First-principles data

Task: estimate the r2SCAN+rVV10 result for C4H9NaO7 (P-1, triclinic).
Answer: unit-cell volume (42 atoms) 379.7 Å³

Q: What does MACE-MPA-0 (machine-learned potential) give for Ba5Bi2O2 (C2/m)?
A: The unit-cell volume is 655.2 Å³ and the number of atoms in the cell is 18.

Task: estimate the LDA result for K2TiF6 (Fm-3m, cubic).
Answer: unit-cell volume 501.2 Å³, number of formula units Z 4 and volume per atom 13.92 Å³

Task: estimate the rigid-ion Morse (force field) result for Mg3Co5O8 (P3m1) (remark: not the ground state).
Answer: unit-cell volume (16 atoms) 192.2 Å³ and volume per atom 12.01 Å³

Task: estimate the PBEsol result for YSeH (P-6m2, hexagonal).
Answer: unit-cell volume 47.81 Å³ and number of formula units Z 1

Q: What does SOGGA give for W5Sn (Cmmm, orthorhombic)?
A: The unit-cell volume (Z = 2) is 194.4 Å³ and the volume per atom is 16.20 Å³.

Q: What does r2SCAN give for Ni6Fe3Ge3O16 (C2)?
A: The unit-cell volume (Z = 2) is 564.5 Å³.

Task: estimate the PBEsol result for PtZn7Ni (Fmm2, orthorhombic).
Answer: unit-cell volume 480.1 Å³, number of atoms in the cell 36 and volume per atom 13.33 Å³

Task: estimate the WC result for Zn3Cu (P63/mmc, hexagonal).
Answer: unit-cell volume 100.6 Å³, number of atoms in the cell 8 and volume per atom 12.58 Å³

Q: What does r2SCAN give for MgAg2SnS4 (P-42m, tetragonal)?
A: The unit-cell volume is 190.4 Å³ and the number of atoms in the cell is 8.

Task: estimate the optB88-vdW result for ZnMnTe2 (Pmmm).
Answer: unit-cell volume 95.55 Å³ and number of formula units Z 1

Task: estimate the r2SCAN result for Tl2HgHfSe4 (C2/c, monoclinic).
Answer: unit-cell volume (32 atoms) 893.8 Å³ and volume per atom 27.93 Å³